DFT results

1. Sc2TeS2(0 1 0) in #71, Sc2TeS2-terminated, with Sc2TeS2 beneath, from the bulk band edges: r2SCAN+rVV10 surface ionization potential (IP) 5.48 eV
2. Sb2F7 in P21/m, (011) surface, ending in 2 F over F, from the bulk band edges: HSE surface ionization potential (IP) 9.18 eV
3. SrMnO3 in C2221, (001) surface, ending in SrO over O and Mn, from the bulk band edges: r2SCAN+U surface ionization potential (IP) 4.60 eV
4. SrZnOTe(1 0 0) in #36, 4.2 Å thick layer: HSE surface ionization potential (IP) 5.54 eV
5. SrHf4(AsO4)6(0001) in #148, Hf-terminated, with 3 O beneath, from the bulk band edges: r²SCAN surface ionization potential (IP) 8.04 eV
6. phosphoryl dibromide fluoride (POBr2F) in #62, (1 0 0) surface: r2SCAN+rVV10 surface ionization potential (IP) 7.50 eV
7. LiVN2(1 0 0) in #122: r²SCAN surface ionization potential (IP) 3.90 eV
8. barium orthogermanate (Ba2GeO4) in #14, (0 1 1) surface, terminated by 2 O, with Ba beneath, from the bulk band edges: HSE surface ionization potential (IP) 5.97 eV
9. yttrium carbodiimide (Y2(CN2)3) in #167, (11-20) surface, terminated by CN2 (out of CN4), with 2 N (out of CN4) and 2 C beneath, from the bulk band edges: HSE surface ionization potential (IP) 7.85 eV
10. La3Au3Sb4(2 1 1) in #220, Sb-terminated, with La beneath, from the bulk band edges: r2SCAN+rVV10 surface ionization potential (IP) 4.20 eV
11. BiMnSnO6(1 1 0) in #102, O-terminated, with O, O and Bi2Mn2Sn2O6 beneath, from the bulk band edges: r²SCAN surface ionization potential (IP) 6.26 eV
12. antimony trisulfide (Sb2S3) in #166, (0001) surface: r2SCAN+rVV10 surface ionization potential (IP) 5.86 eV